{"formula": "AgNb₃O₈", "sg": "Ibam, no. 72", "xc": "r2SCAN meta-GGA", "B/G ratio": 3.71, "v_l [km s⁻¹]": 6.48, "transverse elastic wave velocity v_t [km s⁻¹]": 2.89, "average sound velocity [km s⁻¹]": 3.26, "θ_D [K]": 433, "κ_L,min [W/(m·K)]": 1.4}
{"formula": "Sr₅Al₂Bi", "sg": "I4/mcm, no. 140", "xc": "r2SCAN meta-GGA", "remark": "metallic, and in good metals electrons carry most of the heat", "B/G ratio": 1.54, "v_l [km s⁻¹]": 3.52, "transverse elastic wave velocity v_t [km s⁻¹]": 2.07, "average sound velocity [km s⁻¹]": 2.30, "θ_D [K]": 205, "κ_L,min [W/(m·K)]": 0.38}
{"formula": "C₁₃H₂₄OS₂", "sg": "P2₁, no. 4", "xc": "r²SCAN+rVV10", "B/G ratio": 1.95, "v_l [km s⁻¹]": 3.82, "transverse elastic wave velocity v_t [km s⁻¹]": 2.11, "average sound velocity [km s⁻¹]": 2.35, "θ_D [K]": 347, "κ_L,min [W/(m·K)]": 1.1}
{"formula": "Ca₃La", "sg": "P4/nmm, no. 129", "xc": "r2SCAN meta-GGA", "remark": "metallic, and in good metals electrons carry most of the heat", "B/G ratio": 1.71, "v_l [km s⁻¹]": 3.63, "transverse elastic wave velocity v_t [km s⁻¹]": 2.08, "average sound velocity [km s⁻¹]": 2.31, "θ_D [K]": 198, "κ_L,min [W/(m·K)]": 0.36}
{"formula": "K₄Mo₂O₆S₂·3H₂O", "sg": "C2/c, no. 15", "xc": "r2SCAN meta-GGA", "B/G ratio": 2.59, "v_l [km s⁻¹]": 3.77, "transverse elastic wave velocity v_t [km s⁻¹]": 1.91, "average sound velocity [km s⁻¹]": 2.14, "θ_D [K]": 251, "κ_L,min [W/(m·K)]": 0.66}
{"formula": "Cu₂As₄S₃Cl₂", "sg": "P2₁/m, no. 11", "xc": "r²SCAN+rVV10", "B/G ratio": 1.89, "v_l [km s⁻¹]": 3.24, "transverse elastic wave velocity v_t [km s⁻¹]": 1.81, "average sound velocity [km s⁻¹]": 2.01, "θ_D [K]": 213, "κ_L,min [W/(m·K)]": 0.48}
{"formula": "Fe₄Rh₂Pd₃", "sg": "P-3m1, no. 164", "xc": "r2SCAN meta-GGA", "remark": "metallic, and in good metals electrons carry most of the heat", "B/G ratio": 5.24, "v_l [km s⁻¹]": 4.89, "transverse elastic wave velocity v_t [km s⁻¹]": 1.91, "average sound velocity [km s⁻¹]": 2.16, "θ_D [K]": 268, "κ_L,min [W/(m·K)]": 0.84}
{"formula": "FeNi4", "sg": "Immm", "xc": "r2SCAN meta-GGA", "remark": "metallic, and in good metals electrons carry most of the heat", "B/G ratio": 2.15, "v_l [km s⁻¹]": 6.19, "transverse elastic wave velocity v_t [km s⁻¹]": 3.32, "average sound velocity [km s⁻¹]": 3.70, "θ_D [K]": 499, "κ_L,min [W/(m·K)]": 1.5}